C2LiN3 (Cmcm, no. 63) / r2SCAN+D3(BJ) / E_f -0.16 eV/atom
CuAlSe2 (copper aluminium diselenide) (P42/m, no. 84) / r2SCAN+rVV10 / E_f -0.59 eV/atom
Cu2HfPd5 (I4/mmm, no. 139) / r²SCAN / E_f -0.51 eV/atom
Ag2Te3Y (C2/m, no. 12) / r2SCAN+rVV10 / E_f -0.67 eV/atom
CaS4Sb2 (R-3m, no. 166) / LDA+SOC (remark: doubtful: it includes the strain energy of another functional's geometry) / E_f -0.86 eV/atom
C2SiZr4 (Cmcm, no. 63) / LDA (remark: doubtful: it includes the strain energy of another functional's geometry) / E_f -0.87 eV/atom
FeCoSi2 (P21) / r²SCAN / E_f -0.40 eV/atom
Cd2LaMg (Fm-3m, no. 225) / r²SCAN / E_f -0.38 eV/atom
CrSn2 (Fddd, no. 70) / HSE / E_f 0.50 eV/atom
FeNi5Al2 (Pbam) / r²SCAN / E_f -0.40 eV/atom
IrNb (Cmcm, no. 63) / LDA (remark: doubtful: it includes the strain energy of another functional's geometry) / E_f -0.48 eV/atom
AgAu3Sn3 (R-3, no. 148) / HSE / E_f -0.05 eV/atom
InNp2Pd2 (P4/mbm, no. 127) / LDA (remark: not the ground state) / E_f 0.13 eV/atom
InPd2Sc6 (Immm, no. 71) / r²SCAN / E_f -0.56 eV/atom
K3LaSm2S6 (C2/m) / r2SCAN+rVV10 / E_f -2.18 eV/atom
Hf4Se (I-42d, no. 122) / r²SCAN / E_f -0.47 eV/atom